We ran r2SCAN meta-GGA on W3NiB3 (Cmcm) and found that its modulus of rigidity is 214 GPa, its Young's modulus E is 535 GPa, its Poisson's ratio is 0.25, its density is 14.8 g cm⁻³, its incompressibility K is 352 GPa and its AU is 0.14.
When LaVO3 (P21/c) is calculated with HSE06 hybrid DFT, the electronic contribution to the dielectric constant is 5.09, the index of refraction (n) is 2.26, the birefringence Δn is 0.104, the optical reflectivity at photon energies below Eg is 0.149 and the high-frequency polarizability α∞ is 8.36 Å³ per formula unit.
We ran r2SCAN meta-GGA on BiZn7O3F13 (P2_1) and found that its r2SCAN electronic dielectric constant is 3.13.
When a Cu vacancy in Cu2CdSiTeSe3 (Cm) (under the most favorable growth conditions for the defect) is calculated with r²SCAN with HSE06 band edges, the defect formation energy with EF halfway between the VBM and CBM is 0.11 eV.
We ran r²SCAN+U on VH2P3O10 (P21/c) and found that its local magnetic moment on V is 1.54 Bohr magnetons.
When KPtF6 (R-3) is calculated with r2SCAN meta-GGA, the absorption cross section per unit volume of a small sphere in water from 400 to 700 nm is 9.9 μm²/μm³ and the absorption cross section per unit volume of a small sphere in water from 700 to 1350 nm is 0.13 μm²/μm³.
We ran r²SCAN+rVV10 on InS (P6_3/mmc) and found that its exfoliation energy (E_exf) is 15.6 meV Å⁻², its exfoliation energy is 51 meV/atom, its single-layer ionization energy (IE) is 6.67 eV and its monolayer electron affinity χ is 4.36 eV.
When CrRhAl5 (P4/mmm) is calculated with r2SCAN meta-GGA, the modulus of rigidity is 59.6 GPa, the Young's modulus E is 152 GPa, the Poisson's ratio is 0.27, the density is 4.38 g cm⁻³, the incompressibility K is 110 GPa and the AU is 0.91.
When orthorhombic CaHfO3 (for T = 300 K) is calculated with r2SCAN meta-GGA, the frequency below which phonons contribute 50% of κL in 100 nm grains is 82 cm⁻¹ and the frequency below which phonons contribute 90% of κL in 100 nm grains is 326 cm⁻¹.
When L21 Ni2MnGa is calculated with DFT-LDA, the spin moment at the Ni site is 0.35 Bohr magnetons and the spin moment at the Mn site is 3.01 Bohr magnetons. In experiments on it, the ordered moment is 0.24 μB (L2_1, for Ni, extrapolated to 0 K, polarised neutron scattering) and the ordered moment is 3.86 μB (L2_1, for Mn).
When TlGdS2 (R-3m) is calculated with HSE06 hybrid DFT, the calculated band gap is 2.25 eV.
When the Ti2InN(10-10) surface (P6_3/mmc) is calculated with RPBE, the adsorption energy of intact N2 (RPBE) is -0.35 eV.
We ran r²SCAN+rVV10 on the NaNiO2(100) surface (Pmmn) (5.6-Å-thick slab) and found that its surface energy is 2.15 J/m^2.
We ran r2SCAN meta-GGA on ScMg5In2 (Amm2) and found that its EFG Vzz (Sc) is 1.48 ×10²¹ V/m², its (Vxx − Vyy)/Vzz at the Sc site is 0.02, its unsigned quadrupole coupling constant (QCC) of Sc is 7.88 MHz and its maximum scandium nuclear quadrupole resonance (NQR) frequency is 1.69 MHz.
When Hf2Ti2CN3 (Cmmm) is calculated with DFT (PBEsol), the minimum optical phonon frequency ω_min at the Γ point (imaginary modes negative) is 83.08 cm⁻¹.
We ran r2SCAN meta-GGA on a neutral Sr vacancy in Sr2ZrIrO6 (I4/m) (Sr-rich) and found that its formation energy before geometry optimization is 7.06 eV and its ΔM_net is 2 Bohr magnetons.
We ran HSE06 hybrid DFT on In4Se3S (P63mc) and found that its calculated smallest direct band-gap energy Eg,dir is 1.28 eV and its calculated band gap in the presence of spin-orbit coupling is 1.26 eV.
We ran HSE06 hybrid DFT on Cu2CdSiTe2Se2 (C2) and found that its calculated band gap is 1.32 eV.
When Li2BaPH (Cmcm) is calculated with r2SCAN meta-GGA, the average volume of lithium atoms by Bader partitioning is 3.6 Å³, the average volume of barium atoms by Bader partitioning is 27.4 Å³, the average volume of phosphorus atoms by Bader partitioning is 40.4 Å³ and the average volume of hydrogen atoms by Bader partitioning is 13.9 Å³.
We ran HSE06+SOC on SrIn (Fdd2) and found that its undoped Seebeck coefficient at 300 K is -40 uV/K, its undoped Seebeck coefficient at 600 K is -65 uV/K and its undoped Seebeck coefficient at 900 K is -71 uV/K.
We ran r²SCAN+D3(BJ) on PdNb2S4Se2 (C2/m) (+1% uniaxial strain along [010], other dimensions held) and found that its minimum optical phonon frequency ω_min at the Γ point (imaginary modes negative) is 78.17 cm⁻¹.
We ran r2SCAN meta-GGA on Ti2FePdBi2 (I-42d) and found that its shortest Ti–Fe bond length is 2.64 Å, its shortest Fe–Bi bond length is 2.65 Å and its shortest Pd–Bi bond length is 2.73 Å.
We ran DFT-LDA on Fe6ZnSi (R-3m) and found that its net magnetization is 1.49 μB/atom.
When ferroelectric orthorhombic HfO2 is calculated with r2SCAN meta-GGA, the mass-specific isochoric heat capacity at 298 K is 0.268 J/g·K.